{"formula": "MgIrRhAl", "sg": "F-43m", "case": "neutral vacancy on the Mg sublattice, 32-atom cell, from the pure elements", "xc": "DFT-r2SCAN", "remark": "doubtful", "defect formation energy [eV]": 3.04}
{"formula": "Hf6PdIn2", "sg": "P-62m", "case": "neutral vacancy on the In sublattice, 27-atom cell, from the pure elements", "xc": "PET-OMat-S (machine-learned potential)", "defect formation energy [eV]": 2.45}